Simulation summary

Task: estimate the WC result for IrGe in Pnma.
Answer: volume of the unit cell 124.4 Å³, number of formula units Z 4 and volume per atom 15.54 Å³

Q: What does PBEsol give for CuAl in P4/mmm?
A: The volume of the unit cell (2 atoms) is 26.15 Å³ and the volume per atom is 13.08 Å³.

Task: estimate the r2SCAN result for OsCuCa$_3$O$_6$ in R$\bar{3}$c.
Answer: volume of the unit cell (hexagonal axes, Z = 6) 809.8 Å³

Q: What does r2SCAN give for CuSiAsS in R3m?
A: The volume of the unit cell (hexagonal axes) is 228.1 Å³ and the number of atoms in the cell is 12.

Q: What does SevenNet-0 (machine-learned potential) give for RhAl in C2/m?
A: The volume of the unit cell (20 atoms) is 302.6 Å³.

Task: estimate the r2SCAN result for IrSrSi in P4/nmm.
Answer: volume of the unit cell 148.3 Å³, number of formula units Z 2 and volume per atom 24.72 Å³

Q: What does HSE06 give for Al$_3$As$_2$Sb in Immm?
A: The volume of the unit cell is 237.7 Å³, the number of atoms in the cell is 12 and the volume per atom is 19.81 Å³.

Q: What does PBEsol give for PbHfO$_4$ in Pmmm?
A: The volume of the unit cell (12 atoms) is 159.2 Å³.

Task: estimate the OFR2 result for La2NiGa in Amm2.
Answer: volume of the unit cell 193.8 Å³, number of atoms in the cell 8 and volume per atom 24.22 Å³

Task: estimate the PBE result for Al$_2$Li$_2$SeS$_3$ in Pm.
Answer: volume of the unit cell 170.5 Å³ and number of atoms in the cell 8

Task: estimate the BEEF-vdW result for NiTe in R$\bar{3}$m.
Answer: volume of the unit cell (hexagonal axes, 12 atoms) 269.9 Å³

Task: estimate the rev-vdW-DF2 result for PtS2O8 in C2/m.
Answer: volume of the unit cell (22 atoms) 290.7 Å³

Q: What does WC give for VFeP$_2$O$_8$F$_2$ in P$\bar{1}$?
A: The volume of the unit cell is 159.5 Å³ and the number of formula units Z is 1.

Q: What does PBE give for InAg in R$\bar{3}$m?
A: The volume of the unit cell (hexagonal axes, 6 atoms) is 129.2 Å³.

Q: What does SevenNet-l3i5 (machine-learned potential) give for PtIrPr in Imma?
A: The volume of the unit cell is 235.1 Å³ and the number of atoms in the cell is 12.

Q: What does r2SCAN give for GaPt$_4$Mg$_3$ in I4/mmm?
A: The volume of the unit cell (Z = 2) is 243.2 Å³.

Task: estimate the r2SCAN result for PdCuSn4 in I4/mcm.
Answer: volume of the unit cell 510.5 Å³ and number of formula units Z 4

Task: estimate the r2SCAN+rVV10 result for BiSrLi in Pnma.
Answer: volume of the unit cell (12 atoms) 342.6 Å³

Task: estimate the r2SCAN result for Gd2CuPtAl8Ge4 in C2/m.
Answer: volume of the unit cell (32 atoms) 616.5 Å³

Task: estimate the r2SCAN result for CaPrO$_4$B in Pnma.
Answer: volume of the unit cell 396.5 Å³, number of atoms in the cell 28 and volume per atom 14.16 Å³

Q: What does PET-OMAD-S (machine-learned potential) give for GaZnTiHf in I$\bar{4}$m2?
A: The volume of the unit cell is 130.4 Å³ and the number of atoms in the cell is 8.

Task: estimate the PBEsol result for Li$_8$TeSe$_3$O$_{16}$ in P2.
Answer: volume of the unit cell 281.5 Å³ and number of formula units Z 1

Q: What does r2SCAN give for IrNi$_6$ in C2?
A: The volume of the unit cell is 469.6 Å³, the number of atoms in the cell is 42 and the volume per atom is 11.18 Å³.

Task: estimate the r2SCAN result for KTl(BH4)2 in R-3m.
Answer: volume of the unit cell (hexagonal axes, Z = 3) 448.6 Å³

Task: estimate the r2SCAN result for chalcopyrite BeSnAs2 in I-42d.
Answer: volume of the unit cell 355.8 Å³ and number of formula units Z 4

Q: What does r2SCAN give for Pd$_8$Ca$_3$K in R3m?
A: The volume of the unit cell (hexagonal axes) is 684.4 Å³ and the number of formula units Z is 3.

Task: estimate the PET-OMAD-S (machine-learned potential) result for Mg$_5$SrP$_4$ in P$\bar{3}$m1.
Answer: volume of the unit cell (10 atoms) 209.4 Å³

Task: estimate the PET-OMat-S (machine-learned potential) result for Pt$_6$Si$_3$Ge in C2/m.
Answer: volume of the unit cell (20 atoms) 311.3 Å³

Q: What does r2SCAN+rVV10 give for Mg$_7$Si$_2$As$_2$ in Fd$\bar{3}$m?
A: The volume of the unit cell (88 atoms) is 1941 Å³.

Task: estimate the PET-OMat-S (machine-learned potential) result for Sn$_2$NiCo$_2$S$_2$ in C2/m.
Answer: volume of the unit cell (Z = 2) 224.1 Å³

Task: estimate the r2SCAN result for LaThGe2 in Cmcm.
Answer: volume of the unit cell 450.4 Å³ and number of atoms in the cell 16

Task: estimate the r2SCAN+rVV10 result for WNb$_5$Li$_6$OF$_{35}$ in P1.
Answer: volume of the unit cell 558.2 Å³, number of formula units Z 1 and volume per atom 11.63 Å³